DFT results

formula; symmetry; case; theory; result
PdTe5; P2/m; -; r²SCAN+rVV10; "spectral reflectance R(λ) at 450 nm 73 %; spectral reflectance R(λ) at 550 nm 74 %; spectral reflectance R(λ) at 633 nm 77 %; spectral reflectance R(λ) at 650 nm 77 %"
V5Cr4Mn; P4/mmm; -; DFT (r2SCAN); "imaginary part of the dielectric constant due to interband transitions at 0.5 eV 37; imaginary part of the dielectric constant due to interband transitions at 0.75 eV 20; imaginary part of the dielectric constant due to interband transitions at 1 eV 19; imaginary part of the dielectric constant due to interband transitions at 1.25 eV 12; imaginary part of the dielectric constant due to interband transitions at 1.5 eV 13; imaginary part of the dielectric constant due to interband transitions at 2 eV 23"
MoWV8; P4/m; 1 + 1 superlattice; WC; theoretical energy band gap 0.00 eV
YNiAl2; Cmcm; -; DFT (r2SCAN); "average on-site force constant of Y 114 N/m; average on-site force constant of Ni 131 N/m; average on-site force constant of Al 123 N/m"